Task: estimate the r2SCAN+rVV10 result for SrLi<sub>2</sub>S<sub>2</sub> [P-3m1, no. 164].
Answer: conventional cell volume (5 atoms) 100.8 Å³

Task: estimate the r2SCAN result for Li<sub>4</sub>HgAs<sub>2</sub> [Ima2, no. 46].
Answer: unit cell volume (28 atoms) 486.4 Å³